Computed values

Formula  Space group  System  Method  Remark  Result
chalcopyrite CdGeP2  I-42d  Er on Cd's site  r2SCAN with HSE06 band edges  4f levels left out  (+/0) thermodynamic transition level above the valence band edge 1.62 eV; (+/0) thermodynamic transition level below the conduction band edge 0.05 eV
Ca3Pt4Ga2  C2/m  -  SevenNet-l3i5 (machine-learned potential)  -  bulk modulus B_0 79 GPa